DFT results

Within r²SCAN with HSE06 band edges, the interface between NiAs and AlSb(001) (remark: this method failed a lab check: a barrier's change between two contacts on one III–V crystal; this method failed a lab check: a barrier's change between two nitrides or other such compounds on Si or Ge) is found to have a Schottky barrier to the conduction band of 0.996 eV and a Schottky barrier to the valence band of 0.576 eV.

molybdenum iron rhodium nitride (Mo6Fe3RhN2) [P2_1] was studied in r2SCAN meta-GGA, where its N 2p orbital occupancy per atom equals 4.0 and its occupied N 2p band center relative to the Fermi level equals -6.46 eV.

NiSO4 [Cmcm] was studied in r²SCAN+U, where its bulk-to-shear modulus ratio equals 1.59, its vl equals 6.57 km/s, its shear wave velocity equals 3.84 km/s, its mean sound velocity vm equals 4.26 km/s, its Debye temp. equals 575 K and its minimum lattice thermal conductivity κ_min equals 1.6 W m-1 K-1.

Sb vacancy in BiSb3Te6 [R3m] (site 3a at 0 0 0.6, in the growth that favours it most) was studied in r²SCAN+rVV10 with HSE06 band edges, where its E_form (EF at midgap) equals -0.15 eV.

Within DFT (PBEsol), intermetallic Au2SnBi [Pmmn] (remark: doubtful: the average over energy may be far from the value at the Fermi level itself, and can even change the other way) is found to have a density of states within about 0.2 eV of the Fermi energy of 0.425 states/eV per atom.

Cs13Rb [R-3] was studied in r2SCAN meta-GGA, where its shortest Cs–Rb distance equals 5.45 Å and its Cs–Cs nearest-neighbor distance equals 5.46 Å.

Within r²SCAN+rVV10, AgCl2F2 [P4/mbm] is found to have a magnetic moment of 0.00 μ_B/atom.

Within r²SCAN+rVV10, magnesium rhenium boride (MgReB4) [Pbam] (ISPIN = 1) is found to have a cell volume per atom of 9.5 Å³/atom.

Within MACE-MPA-0 (machine-learned potential), a neutral vacant W site (site 1 of 2) in tantalum tungsten chromium nitride (TaW2CrN4) [P1] (32-atom supercell, referenced to the pure elements) is found to have an energy of formation of 0.30 eV.

ordered Ba0.5Sr0.5NbO3 [Fm-3m] was studied in DFT-LDA, where its cell volume per atom equals 12.8 Å³/atom.

Within r2SCAN meta-GGA, CuBC4N4 [P-43m] is found to have a C11 of 74.2 GPa, a C12 of 65.4 GPa and a C44 of 10.4 GPa.

A native Ge interstitial in Ga2GeTe [I-42d] was studied in r²SCAN+rVV10 with HSE06 band edges (remark: further charges may be stable), where its zero-phonon line energy E_ZPL for capture of a hole by the defect with charge -2 equals 0.76 eV, its structural relaxation energy after a defect of charge -2 captures a hole equals 0.21 eV, its mean energy of the phonons coupled to hole capture by a centre of charge -2 equals 15 meV, its Huang–Rhys factor (lower bound) for hole capture in the -2 charge state equals 13.9, its classical hole capture barrier from the configuration coordinate diagram (initial charge -2) equals 0.35 eV and its luminescence peak if a centre of charge -2 captures a hole radiatively equals 0.55 eV.

ZrTcO4 [I-4m2] was studied in r2SCAN meta-GGA, where its ΔHf equals -2.58 eV/atom.

Within r2SCAN meta-GGA, LaP3N6 [Pa-3] is found to have a cell volume per atom of 12.8 Å³/atom.

Within r2SCAN meta-GGA, hafnium nitride (Hf3N2) [P-3m1] is found to have an electric field gradient (EFG) Vzz at nitrogen nuclei of -0.16 ×10²¹ V/m², an EFG asymmetry parameter η at the N site of 0.00, a N quadrupolar coupling magnitude of 0.080 MHz and a highest nuclear quadrupole resonance frequency of nitrogen of 0.060 MHz.

Within r2SCAN meta-GGA, intermetallic PtCuAu [Cmcm] is found to have a density of states at the Fermi level with spin-orbit coupling of 0.47 per eV per atom.

CoAs [P63/mmc] was studied in r2SCAN meta-GGA, where its resistivity–mean free path product along the worst axis equals 14.0 ×10⁻¹⁶ Ω m².

Within r²SCAN with HSE06 band edges, a vacant Si site in strontium calcium silicide (SrCaSi) [Pnma] (remark: further charges may be stable) is found to have a full width at half maximum of the emission band at 300 K for hole capture at charge +1 of 0.22 eV.

K4(O2)F6 [P-1] was studied in r2SCAN meta-GGA, where its electric field gradient (EFG) Vzz at oxygen nuclei equals 8.00 ×10²¹ V/m², its EFG asymmetry parameter η at the O site equals 0.42, its O quadrupolar coupling magnitude equals 4.95 MHz and its highest nuclear quadrupole resonance frequency of oxygen equals 1.44 MHz.

Within DFT (PBEsol), Sc2YAlN4 [P3m1] is found to have a lowest zone-centre optic mode frequency (negative when imaginary) of 133.8 1/cm, an average high-frequency dielectric constant of 6.803 and a direction-averaged n(0) of 2.608.

ordered Cd0.25Zn0.75S [P-43m] was studied in Boltzmann equation in r²SCAN, where its off-diagonal fraction κOD/κL at 300 K (BTE, r2SCAN) equals 1.22 %, its lattice thermal conductivity anisotropy ratio κ_max/κ_min at 300 K (BTE, r2SCAN) equals 1.00, its lattice contribution to the thermal conductivity along the least conducting axis at 300 K, calculated by solving the BTE with the r²SCAN functional equals 14.98 W m-1 K-1, its average frequency-normalised phonon linewidth at 300 K (Boltzmann transport, r2SCAN) equals 1.48 % and its Tr(κL)/3 (r2SCAN, T = 300 K) equals 14.98 W m-1 K-1.

Within r2SCAN meta-GGA, Ca2HfO4 [Pbam] (at 600 K) is found to have a lattice thermal conductivity (κl) along [100] of 3.4 W m-1 K-1, a lattice thermal conductivity along the b axis of 3.1 W m-1 K-1 and a lattice thermal conductivity along the c axis of 7.0 W m-1 K-1.

calcium zinc oxide (CaZn2O3) [P3m1] (P = 6 GPa) was studied in PET-OMat-S (machine-learned potential), where its cell volume per atom equals 13.4 Å³/atom.

Within r²SCAN+rVV10, Pu2SeCl2 [R-3m] is found to have a relaxation strain of the exfoliated layer of -0.3 %, a bulk interlayer spacing of 9.71 Å and a shortest interatomic distance between layers of 3.62 Å.

Within r2SCAN meta-GGA, Er2CF2 [P-3m1] is found to have a shortest Er–F distance of 2.35 Å and a shortest Er–C distance of 2.47 Å.

C4H12Cu3Mo2N2O10 [P-1] was studied in HSE06 hybrid DFT, where its largest absolute integrated magnetization in any Cu atomic sphere equals 0.75 μB.

Within r²SCAN+rVV10, orthorhombic BaAg2(011) covered by cubic HfN(100) is found to have a W_sep of 1.23 J m-2, a shortest interfacial contact distance of 2.54 Å and a contact potential difference V_CPD of -0.0838 eV.

barium aluminum ruthenium oxide (BaAlRuO6) [P312] was studied in r2SCAN meta-GGA, where its E above hull equals 95 meV atom⁻¹, its cohesive energy per atom equals 5.26 eV/atom and its ρ_calc equals 4.77 g/cm^3.

half-Heusler TbPtBi (lattice fixed to that of TbPtSb) was studied in PBEsol+U+SOC, where its magnetic moment equals 1.98 μ_B/atom.

a (11-21)-oriented intermetallic UCoSn surface [P-62m] was studied in r2SCAN meta-GGA, where its r²SCAN adsorption energy E_ads of molecularly adsorbed NH3 equals -0.87 eV.

Within r2SCAN meta-GGA, a Si substitutional on Ga complexed with a Sn substitutional on Ga in beta-Ga2O3 [C2/m] (remark: at or just beyond a band edge in HSE06) is found to have a (0/2+) level relative to the valence band maximum of 3.60 eV.

Within r2SCAN meta-GGA, calcium zinc oxide (CaZn3O4) [Amm2] is found to have an average Bader volume of Ca of 11.0 Å^3, an average Bader volume of Zn of 11.1 Å^3 and an average Bader volume of O of 13.9 Å^3.